Calculated properties

[vdW-DF3-opt1] Nb3Mo2 (I4/mmm): atomic volume = 16.7 Å³/atom
[r²SCAN] CaMg2Au2In2 (R-3m): bulk elastic modulus = 53 GPa
[r2SCAN+rVV10] ordered InTe0.5Se0.5 (10-13) surface (P-6m2): E_surf = 0.52 J m-2
[r²SCAN] Y3Ni7Si2 (R-3m): plasma frequency = 3.24 eV, root mean square (RMS) electron velocity on the Fermi surface = 2.80 ×10⁵ m/s, ρ0λ product = 14.8 ×10⁻¹⁶ Ω m², ħω_p,min = 2.90 eV, largest principal plasma frequency = 3.81 eV, ρλ product along the best axis = 10.8 ×10⁻¹⁶ Ω m²